We ran MACE-MPA-0 (machine-learned potential) on the tungsten cobalt nickel silicide WCo₄NiSi₉ (space group #160) and found that its unit cell volume (hexagonal axes) is 601.8 Å³, its number of atoms in the cell is 45 and its volume per atom is 13.37 Å³.
When the iridium platinum phosphide Ir₃Pt₂P₂ (space group #141) is calculated with r²SCAN+rVV10, the unit cell volume (Z = 8) is 811.4 Å³ and the volume per atom is 14.49 Å³.
We ran DFT-LDA on the zinc mercury sulfide Zn₂HgS₃ (space group #1) and found that its unit cell volume is 222.3 Å³ and its number of formula units Z is 2.
When CdMgSSe (space group #156) is calculated with GGA-PBE, the unit cell volume is 105.7 Å³ and the number of atoms in the cell is 4.
We ran r²SCAN on the barium hafnium tin oxide Ba₂HfSnO₆ (space group #225) and found that its unit cell volume (40 atoms) is 572.8 Å³.
We ran r²SCAN+U on MnCrO3 (space group P-1) and found that its unit cell volume is 100.2 Å³ and its number of atoms in the cell is 10.
We ran r²SCAN on the Li-Co-Pd-Be compound LiCoPd₂Be₁₄ (space group #156) and found that its unit cell volume is 158.0 Å³ and its number of formula units Z is 1.
We ran GGA-PBE on yttrium indate (space group #194) and found that its unit cell volume is 145.0 Å³ and its number of atoms in the cell is 10.